DFT results

NiMg3 (space group P42/mnm, tetragonal) by r2SCAN → elastic stiffness constant C11 82.8 GPa, elastic stiffness constant C12 42.4 GPa, elastic stiffness constant C13 47.5 GPa, elastic stiffness constant C33 62.1 GPa, elastic stiffness constant C44 35.5 GPa, elastic stiffness constant C66 27.0 GPa
Al3GaCu2P2Se4(010) surface (space group C2, monoclinic) by r2SCAN+rVV10 (remark: may be polar) → surface energy 1.40 J/m2
RuCo2Ir12 (space group I4/m, tetragonal) by LDA → net spin moment 0.16 μ_B/atom
Mg4KSb3 (space group P4/mmm, tetragonal) by r2SCAN → electron band mass 0.40 m₀
Pb2GeSi9 (space group P3m1, trigonal) by r2SCAN → frequency of the lowest Γ-point optical mode (negative values denote imaginary frequencies) 29.22 1/cm
Nb2Ta2C3 (space group C2/m, monoclinic) by r2SCAN → avg. Bader vol. (Ta) 12.7 Å^3, avg. Bader vol. (Nb) 14.0 Å^3, avg. Bader vol. (C) 11.3 Å^3
Pd4Ba3Sb4 (space group C2/m, monoclinic) by r2SCAN+rVV10 → PDOS(E_F) of barium 5d orbitals per eV per atom of Ba 0.36, PDOS(E_F) of palladium 4d orbitals per eV per atom of Pd 0.33, PDOS(E_F) of antimony 5s orbitals per eV per atom of Sb 0.029, PDOS(E_F) of antimony 5p orbitals per eV per atom of Sb 0.52
Sn3Ag8 (space group C2/m, monoclinic) by r2SCAN → PDOS(E_F) of silver 4d orbitals per eV per atom of Ag 0.058, PDOS(E_F) of tin 5s orbitals per eV per atom of Sn 0.092, PDOS(E_F) of tin 5p orbitals per eV per atom of Sn 0.58
CuPd8Ni2 (space group C2/m, monoclinic) by r2SCAN → average QTAIM charge of Ni 0.39 e, average QTAIM charge of Pd -0.13 e, average QTAIM charge of Cu 0.28 e
Cs7B12H12 (space group R-3m, rhombohedral), wavelength: 555, thickness: 200 by r2SCAN → a* 11, b* value 14, CIE 1976 a,b chroma 18, solar absorptance of a flat surface 74 %, luminous transmittance in daylight (200 nm film) 10 %, width of the photon-energy interval showing hyperbolic behaviour 0.00 eV
Pd6La2Sb3 (space group P-62m, hexagonal) by r2SCAN → electronic density of states N(E_F) with SO coupling 0.35 per eV per atom
Na2PdTe2 (space group Cmc21) by r2SCAN+rVV10 → distance to the convex hull 29 meV per atom, cohesive energy 3.13 eV/atom, mass density 5.04 g cm⁻³, SOC-corrected formation energy -0.775 eV/atom